At the r²SCAN level, MgIn5 [P-3m1] shows a volume of the conventional unit cell (12 atoms) of 300.0 Å³.
At the r²SCAN level, MnSiAl [P4₂/mmc] (remark: doubtful) shows a volume of the conventional unit cell (Z = 2) of 88.50 Å³.
According to PET-OMat-S (machine-learned potential), Zr5Tl [Amm2] has a volume of the conventional unit cell of 278.1 Å³ and a number of formula units Z of 2.
At the optB88-vdW level, KGaGeSe₂S₂ [C2] shows a volume of the conventional unit cell of 387.5 Å³ and a number of formula units Z of 2.
According to r²SCAN, BaBi₂S₂O₄ [C2] has a volume of the conventional unit cell of 369.0 Å³ and a number of atoms in the cell of 18.
According to HSEsol, Ba₃Mo₂O₉ [C2/c] has a volume of the conventional unit cell of 775.0 Å³, a number of atoms in the cell of 56 and a volume per atom of 13.84 Å³.
According to r²SCAN, CdHg2ZnS4 [I-42m] has a volume of the conventional unit cell of 385.0 Å³ and a number of atoms in the cell of 16.
At the PBEsol level, MnN [P6₃mc] shows a volume of the conventional unit cell of 38.01 Å³ and a number of atoms in the cell of 4.